{"compound": "orthorhombic Cs6Te2Se", "space_group": "Immm", "method": "r2SCAN+rVV10", "n-type DOS effective mass [m_e]": 0.33, "electron effective density of states (Nc) at room temperature [cm⁻³]": 4.8e+18, "energy offset of the second conduction band from the first [eV]": 0.56, "effective mass of a hole (m*_h) [m_e]": 3.2, "density of states effective mass of holes [m_e]": 9.6, "300 K effective density of valence-band states N_V [cm⁻³]": 7.5e+20}
{"compound": "orthorhombic PtSe2", "space_group": "Cmcm", "method": "r2SCAN", "shear modulus [GPa]": 40.8, "Young modulus [GPa]": 104, "ν": 0.27, "mass density [g/cc]": 9.65, "bulk modulus −V(∂P/∂V) [GPa]": 68.5, "universal anisotropy": 2.6, "experiment": "PtSe2 (P-3m1): density = 9.53 g/cm³"}